V5Cr4Ir (P4/mmm), 193Ir Mössbauer spectrum | r²SCAN | Ir Mössbauer isomer shift with respect to iridium metal: 1.29 mm/s
ZrCoIrGa (F-43m, no. 216), 193Ir Mössbauer spectroscopy | r²SCAN | Ir Mössbauer isomer shift with respect to iridium metal: 0.73 mm/s
Ca2Ir2Al (Immm, no. 71), 193Ir Mössbauer spectroscopy | r²SCAN | Ir Mössbauer isomer shift with respect to iridium metal: 1.50 mm/s
Nb5Rh4Ir (P4/mmm), 193Ir Mössbauer spectrum | r²SCAN | Ir Mössbauer isomer shift with respect to iridium metal: 1.13 mm/s
HfIr2Zn (Fm-3m, no. 225), 193Ir Mössbauer spectroscopy | r²SCAN | Ir Mössbauer isomer shift with respect to iridium metal: -0.15 mm/s | QS(Ir): 0.00 mm/s